r2SCAN+U run on NiRhF6 (R-3, #148), temp. 600 K finished: lattice thermal conductivity within one 100 nm grain (a) = 3.6 W/(m K), lattice thermal conductivity within one 100 nm grain (b) = 3.6 W/(m K), lattice thermal conductivity within one 100 nm grain (c) = 5.0 W/(m K)
r2SCAN+rVV10 run on K6MnSe4 (P63mc, #186), temp. 300 K finished: lattice thermal conductivity within one 100 nm grain (a) = 0.77 W/(m K), lattice thermal conductivity within one 100 nm grain (b) = 0.77 W/(m K), lattice thermal conductivity within one 100 nm grain (c) = 0.84 W/(m K)
r2SCAN+U run on Cs2NaMnF6 (I4/mmm, #139), temp. 300 K finished: lattice thermal conductivity within one 100 nm grain (a) = 1.2 W/(m K), lattice thermal conductivity within one 100 nm grain (b) = 1.2 W/(m K), lattice thermal conductivity within one 100 nm grain (c) = 1.4 W/(m K)
r²SCAN run on LiBeBO3 (P-1, #2), temp. 600 K finished: lattice thermal conductivity within one 100 nm grain (a) = 8.6 W/(m K), lattice thermal conductivity within one 100 nm grain (b) = 8.8 W/(m K), lattice thermal conductivity within one 100 nm grain (c) = 4.2 W/(m K)
r²SCAN run on Ca2InNbO6 (P21/c, #14), temp. 600 K finished: lattice thermal conductivity within one 100 nm grain (a) = 2.3 W/(m K), lattice thermal conductivity within one 100 nm grain (b) = 2.2 W/(m K), lattice thermal conductivity within one 100 nm grain (c) = 2.3 W/(m K)
r²SCAN run on CrThS3 (Pnma, #62), temp. 300 K finished: lattice thermal conductivity within one 100 nm grain (a) = 1.1 W/(m K), lattice thermal conductivity within one 100 nm grain (b) = 1.6 W/(m K), lattice thermal conductivity within one 100 nm grain (c) = 0.98 W/(m K)
r²SCAN run on Yb4OCl6 (P63mc), at 300 K finished: lattice thermal conductivity within one 100 nm grain (a) = 0.50 W/(m K), lattice thermal conductivity within one 100 nm grain (b) = 0.50 W/(m K), lattice thermal conductivity within one 100 nm grain (c) = 0.48 W/(m K)
r²SCAN run on Zr3Pd4Bi4 (I-42m, #121), temp. 600 K finished: lattice thermal conductivity within one 100 nm grain (a) = 1.8 W/(m K), lattice thermal conductivity within one 100 nm grain (b) = 1.8 W/(m K), lattice thermal conductivity within one 100 nm grain (c) = 1.6 W/(m K)
r²SCAN run on Na2Ti3O7 (P21/m), at 300 K finished: lattice thermal conductivity within one 100 nm grain (a) = 1.2 W/(m K), lattice thermal conductivity within one 100 nm grain (b) = 2.6 W/(m K), lattice thermal conductivity within one 100 nm grain (c) = 1.8 W/(m K)
r²SCAN run on Sr3FeN3 (Cmcm, #63), temp. 300 K finished: lattice thermal conductivity within one 100 nm grain (a) = 2.3 W/(m K), lattice thermal conductivity within one 100 nm grain (b) = 2.4 W/(m K), lattice thermal conductivity within one 100 nm grain (c) = 3.2 W/(m K)
r²SCAN run on Sr2GdO4 (Pbam, #55), temp. 600 K finished: lattice thermal conductivity within one 100 nm grain (a) = 1.9 W/(m K), lattice thermal conductivity within one 100 nm grain (b) = 1.8 W/(m K), lattice thermal conductivity within one 100 nm grain (c) = 2.8 W/(m K)
r²SCAN run on La3SbO3 (C2/m, #12), temp. 600 K finished: lattice thermal conductivity within one 100 nm grain (a) = 0.95 W/(m K), lattice thermal conductivity within one 100 nm grain (b) = 1.7 W/(m K), lattice thermal conductivity within one 100 nm grain (c) = 0.89 W/(m K)